According to LDA, SrPbH6 in R-3 (remark: doubtful) has a unit cell volume (hexagonal axes) of 269.6 Å³, a number of formula units Z of 3 and a volume per atom of 11.23 Å³.
At the r2SCAN+rVV10 level, monoclinic Cl5FTl2U in Cm shows a unit cell volume of 504.2 Å³, a number of atoms in the cell of 18 and a volume per atom of 28.01 Å³.
According to PBE, monoclinic Cu2GeO2 in C2/c has a unit cell volume of 273.1 Å³, a number of formula units Z of 4 and a volume per atom of 13.66 Å³.
At the PET-MAD-S 1.6+D3(BJ) (machine-learned potential) level, triclinic CuC2NH2I in P-1 shows a unit cell volume of 204.4 Å³, a number of atoms in the cell of 14 and a volume per atom of 14.60 Å³.
At the MACE-MPA-0 (machine-learned potential) level, monoclinic AgAl5NbW2 in C2 shows a unit cell volume of 285.4 Å³ and a number of atoms in the cell of 18.
At the PBE level, monoclinic Ni2Pd2PtSi3 in Pm shows a unit cell volume of 111.8 Å³ and a number of atoms in the cell of 8.
According to PBE, Hf3Zr3C2N4 in Amm2 has a unit cell volume (24 atoms) of 292.9 Å³.
According to r2SCAN, cubic Li2SbZn in Fm-3m has a unit cell volume of 278.9 Å³ and a number of atoms in the cell of 16.